First-principles data

CuAu-ordered AlGaN$_{2}$ (P-4m2); SCAN; cell volume V 43.38 Å³; number of formula units Z 1; volume per atom 10.84 Å³
SnFe$_{5}$ (P-3m1); PET-OMat-S (machine-learned potential); cell volume V 78.15 Å³; number of atoms in the cell 6
NiCu$_{3}$ (P6$_{3}$/mmc); GGA-PBEsol; cell volume V (8 atoms) 88.57 Å³; volume per atom 11.07 Å³
α-quartz SiO$_{2}$; DFT-LDA; cell volume V 110.9 Å³; number of formula units Z 3
NiPt$_{2}$Fe (P4/mmm); GGA-PBE (remark: not the ground state); cell volume V (Z = 1) 55.10 Å³; volume per atom 13.78 Å³
GaPtAg$_{2}$ (F-43m); DFT-LDA; cell volume V (Z = 4) 245.9 Å³
SnHfPb$_{2}$O$_{6}$ (I4mm); SevenNet-0 (machine-learned potential); cell volume V (Z = 2) 286.5 Å³
LaAgAl2 (R-3m); r²SCAN; cell volume V (hexagonal axes) 764.6 Å³; number of formula units Z 9
Ga$_{2}$Fe$_{3}$ (R-3m); GGA-PBEsol; cell volume V (hexagonal axes) 180.5 Å³; number of formula units Z 3; volume per atom 12.03 Å³
Al$_{5}$PN$_{2}$Sb$_{2}$ (Imm2); DFT-LDA; cell volume V 353.0 Å³; number of atoms in the cell 20
RhCaGe (Pnma); r²SCAN; cell volume V (12 atoms) 226.4 Å³; volume per atom 18.87 Å³
Sb$_{2}$Te$_{3}$ (R-3m); r2SCAN+D3(BJ); cell volume V (hexagonal axes, 15 atoms) 490.2 Å³